Ba4Bi3HgO12 (space group R-3) was studied in r2SCAN+rVV10, for the best-conducting or the mean polarisation, where its interband onset energy (interband ε₂ = 1, best-conducting or average polarisation) equals 1.60 eV and its lowest plasmon energy (best-conducting or mean polarization) equals 1.01 eV.